When the point defect W_Tm in TmAcWO₆ (P312) is calculated with r2SCAN with HSE06 band edges (remark: further charges may be stable), the unpaired electron count excluding 4f shells at charge +3 is 0.00, the unpaired electron count excluding 4f shells at charge +2 is 1, the unpaired electron count excluding 4f shells at charge +1 is 0.00, the unpaired electron count excluding 4f shells at charge 0 is 1 and the unpaired electron count excluding 4f shells at charge -2 is 1.
When Ac(NO₃)(OH)₂ (P2₁) is calculated with r2SCAN+rVV10, the effective mass of holes in the a direction is 2.3 m₀ and the m_h* (∥ b) is 2.4 m₀.
When ZrIrIn (P6̄2m) is calculated with DFT-r2SCAN, the elastic constant C11 is 256 GPa, the elastic constant C12 is 159 GPa, the elastic constant C13 is 122 GPa, the elastic constant C33 is 178 GPa and the elastic constant C44 is 85.8 GPa.
When K₂SnGeBr₆ (R3) is calculated with r2SCAN+rVV10, the electron DOS effective mass is 1.4 m₀, the electron effective density of states (Nc) at 300 K is 4.3e+19 cm⁻³, the energy separation to the next conduction band is 0.00 eV, the hole effective mass m_p* is 0.25 m₀, the density of states effective mass of holes is 0.24 m₀ and the effective density of states in the valence band at 300 K is 3e+18 cm⁻³.
We ran DFT-r2SCAN on CsPtGe (Cmce) and found that its net magnetization is 0.00 μB per atom.
When Au4ZnSn (P2/m) is calculated with DFT-r2SCAN, the Au–Au nearest-neighbor distance is 2.70 Å, the closest Au–Zn contact distance is 2.71 Å and the closest Au–Sn contact distance is 2.88 Å.
When Ca₄ZnO₅ (I4) is calculated with DFT-r2SCAN, the mean onsite force constant of the calcium atoms is 160 N/m, the mean onsite force constant of the zinc atoms is 84 N/m and the mean onsite force constant of the oxygen atoms is 127 N/m.
When CaBe2Ge2-type GdIr₂Si₂ is calculated with DFT-r2SCAN, the calculated E_g (with SOC) is 0.00 eV.
When Ag₂NOF₇ (112̄) (C2) is calculated with r2SCAN+rVV10, the surface energy γ is 0.21 J/m2.
We ran r2SCAN+rVV10 on Co₂ZrSe₃ (P2₁/m) (remark: the magnetic order is undecided) and found that its largest local moment is 1.91 Bohr magnetons, its saturation magnetization is 0.31 T, its modulus of the electron spin polarization P(E_F) is 6 % and its min(E_non-FM) − E_FM is 0.0 meV per magnetic atom.
When CuNiSbS₄ (Imma) is calculated with DFT-r2SCAN, the calculated minimum direct energy gap is 0.12 eV and the calculated E_g (with SOC) is 0.12 eV.
When Na₃NO₃Se (R3c) is calculated with HLE17, the effective mass of electrons is 0.67 m₀.
When Mg₃Al₂N₄ (C2/c) is calculated with DFT-HSE06, the phonon thermal conductivity along a at 300 K from the BTE with HSE06 force constants is 8.19 W/m-K, the lattice contribution to the thermal conductivity along b at 300 K (Boltzmann transport, HSE06 hybrid functional) is 8.52 W/m-K, the κ_L,c (300 K, BTE, HSE06) is 9.92 W/m-K, the κ-weighted median phonon MFP (HSE06, BTE, 300 K) is 40.6 nm, the isotropic average of κ_l at 300 K in the absence of isotopic disorder (HSE06 Boltzmann transport calculation) is 8.96 W/m-K and the 4-phonon scattering normalised by total scattering for heat-transporting modes at 300 K (phonon Boltzmann equation, HSE06 hybrid DFT) is 12.7 %.
When IrRhCoNi (R3m) is calculated with DFT-HSE06, the D(E) averaged from about 0.2 eV below to about 0.2 eV above E_F is 0.480 states/eV per atom, the spin polarization ratio near the Fermi energy is -17.98 % and the largest on-site spin moment is 2.269 Bohr magnetons.
When orthorhombic PtF₄(100)/hexagonal GaS(0001) is calculated with r2SCAN+rVV10, the work of separation is 0.39 J/m2 and the minimum distance across the interface d_min is 2.77 Å.
When RhIr2Te6 (C2/m) is calculated with DFT-r2SCAN, the DOS at the Fermi level is 0.21 per eV per atom.
We ran DFT-r2SCAN on Ag₂Ru₂O₇ (C2/m) and found that its Ag RMS displacement per axis at 298 K is 0.134 Å, its Ru RMS displacement per axis at 298 K is 0.117 Å and its O RMS displacement per axis at 298 K is 0.157 Å.
We ran r2SCAN+U on Sr₄CuRu₃O₁₂ (I4/mmm) and found that its largest local spin moment inside an integration sphere is 1.35 Bohr magnetons.
When ZrTiCo4 (F-43m) is calculated with DFT-HSE06, the D(E) averaged from about 0.4 eV below to about 0.4 eV above E_F is 0.877 states/eV per atom.
When YScS3 (R3c) is calculated with DFT-r2SCAN, the ΔE_f is -2.27 eV atom⁻¹.
We ran MS0 on MgZn₂S₂Te (010) (Imm2) (10.2 Å thin film) (remark: doubtful: it includes the strain energy of another functional's geometry) and found that its surface energy γ is 0.44 J/m2.
When Ce₄WO₁₀ (I4/m) is calculated with r2SCAN+U, the net magnetization is 0.13 μB per atom.
When M'-GdTaO₄ is calculated with DFT-r2SCAN, the high-frequency edge of the phonon DOS is 822 cm⁻¹, the ω_LO,max at Γ is 821 cm⁻¹, the phonon band center is 355 cm⁻¹, the first-moment Debye temperature is 680 K, the widest phononic band gap is 0 cm⁻¹ and the phonon zero-point energy E_ZP is 66.0 meV per atom.
We ran DFT-r2SCAN on MgPdSn₃ (C2/m) and found that its Pd quadrupolar coupling constant C_Q (absolute value) is 31.8 MHz and its position of the highest-frequency peak in the palladium NQR spectrum is 9.48 MHz.
When Pb₂RuO₅ (I4mm) is calculated with r2SCAN+rVV10, the volume per atom is 17.5 Å^3/atom.
We ran G0W0@r2SCAN on Ba₈Ti₃Nb₄O₂₄ (P3m1) and found that its calculated QP gap at the G0W0 level is 3.83 eV.
When NaCdMnCl5 (C2/c) is calculated with r2SCAN+U+rVV10, the calculated electronic band gap is 3.88 eV.
We ran DFT-r2SCAN on the point defect Vac_Ge× in LaCu₂Ge₂ (I4/mmm) (Ge-rich regime) and found that its unrelaxed defect formation energy is 2.43 eV and its variation of the total magnetic moment is 0.0 Bohr magnetons.
When amorphous W₄Ni is calculated with DFT-r2SCAN (remark: a learned potential made the glass; some cells are partly ordered), the harmonic vibrational heat capacity per unit mass at 500 K is 0.154 kJ/(kg K) and the harmonic vibrational heat capacity per unit mass at 600 K is 0.155 kJ/(kg K).
When NiRuRh₆ (P4/mmm) is calculated with DFT-r2SCAN, the shear modulus is 159 GPa, the Young's modulus is 400 GPa, the Poisson ratio is 0.26, the density is 12.1 g/cm^3, the incompressibility K is 274 GPa and the universal anisotropy is 0.32.
We ran DFT-r2SCAN on ZrW₂Fe₉ (R3̄m) and found that its Fe–Fe nearest-neighbor distance is 2.38 Å, its closest W–Fe contact distance is 2.73 Å and its closest Zr–Fe contact distance is 2.78 Å.
When green phase BaLu₂CuO₅ is calculated with r2SCAN+U, the largest local spin moment inside an integration sphere is 0.65 Bohr magnetons and the energy difference E_non-AM − E_AM between the most stable non-altermagnetic and altermagnetic orders is -4.1 meV per magnetic atom.